Calculated properties

Q: What does r²SCAN+U give for FeGeSbO6 (space group P4_2nm)?
A: The K_0 is 223 GPa.

Q: What does r²SCAN+U give for Mg3VO4 (space group Pm-3m)?
A: The K_0 is 172 GPa.

Task: estimate the r²SCAN result for LaPd2 (space group Cmcm).
Answer: K_0 97 GPa

Q: What does PBEsol give for VWN (space group Imma)?
A: The K_0 is 290 GPa.

Task: estimate the r²SCAN result for Ca3LaIr8 (space group P3m1).
Answer: K_0 184 GPa

Task: estimate the PET-OMat-S (machine-learned potential) result for NbPd2Al (space group P4/mmm).
Answer: K_0 168 GPa

Q: What does r²SCAN+U give for SrNi2Fe(PO4)3 (space group Imma)?
A: The K_0 is 121 GPa.

Task: estimate the r²SCAN result for Sc3Pd2In4 (space group P-6).
Answer: K_0 92 GPa